First-principles data

r2SCAN run on SnPtRhNi (F4̄3m) finished: mean spins with what they induce (Ni) = 0.34 μB
r2SCAN run on MnLaBaTe₄ (P2₁/m) (remark: With all its spins parallel, the crystal lies 84 meV per spin above this order in r2SCAN+rVV10, which is far more than in the model. So its spins don't follow the model, and none of these values can be relied on) finished: mean spins with what they induce (Mn) = 4.85 μB
r2SCAN run on V₂TaSnO₈ (Cmmm) finished: mean spins with what they induce (V) = 1.5 μB
r2SCAN+U run on Nb₂CoCa₂O₈ (C2/c) finished: mean spins with what they induce (Co) = 3 μB
r2SCAN+U run on TiCrLaCaO₆ (Pc) finished: mean spins with what they induce (Cr) = 3 μB
r2SCAN run on MnCrO3 (P-1) finished: mean spins with what they induce (Mn) = 3.9 μB, mean spins with what they induce (Cr) = 2.83 μB
r2SCAN run on Sr2NiHfS5 (Cmc21) finished: mean spins with what they induce (Ni) = 1.82 μB
r2SCAN+U run on lithium cobalt phosphate (LiCoPO₄) (Pnma) finished: mean spins with what they induce (Co) = 3 μB
r2SCAN run on IrCoNb (P6₃/mmc) (remark: With all its spins parallel, the crystal lies 16 meV per spin above this order in r2SCAN, which is far less than in the model. So its spins don't follow the model, and none of these values can be relied on) finished: mean spins with what they induce (Co) = 0.85 μB
r2SCAN+U run on monoclinic CoBa₂Si₂O₇ finished: mean spins with what they induce (Co) = 3 μB
r2SCAN run on Ba2ThRuO6 (C2/m) finished: mean spins with what they induce (Ru) = 1.93 μB
r2SCAN+U run on WMnZn₂O₆ (P2₁/c) finished: mean spins with what they induce (Mn) = 5 μB
r2SCAN+U run on NbCrAlO₆ (P4₂nm) finished: mean spins with what they induce (Cr) = 2 μB
r2SCAN run on V₄GaTe₄Se₄ (F4̄3m) finished: mean spins with what they induce (V) = 1.3 μB
r2SCAN+U run on VTi₂Sr₃O₉ (C2/m) finished: mean spins with what they induce (V) = 1 μB
r2SCAN+U run on FeK₂F₅ (Pnma) finished: mean spins with what they induce (Fe) = 5 μB
r2SCAN+U run on CoSrF₄ (P2₁) finished: mean spins with what they induce (Co) = 3 μB
r2SCAN run on VNiMg₁₄O₁₆ (Pmmm) finished: mean spins with what they induce (Ni) = 1.91 μB, mean spins with what they induce (V) = 2.97 μB
r2SCAN run on VSrH₂O (I4/mcm) finished: mean spins with what they induce (V) = 2.9 μB
r2SCAN+U run on Au₂EuGe₂ (I4/mmm) finished: mean spins with what they induce (Eu) = 7.05 μB
r2SCAN run on SrYMnSe4 (P21/m) finished: mean spins with what they induce (Mn) = 4.68 μB
r2SCAN run on ordered Hf₀.₅Ti₀.₅Ga (I4₁md) (remark: The state that began with all its spins parallel has lost its moments, and lies 10 meV per spin above this order in r2SCAN, which is far less than parallel spins do in the model. So its spins don't follow the model, and none of these values can be relied on) finished: mean spins with what they induce (Ti) = 0.54 μB
r2SCAN+U run on PdNiNa₂F₈ (Cmmm) finished: mean spins with what they induce (Ni) = 2 μB
r2SCAN+U run on VCaF₆ (C2/m) finished: mean spins with what they induce (V) = 1 μB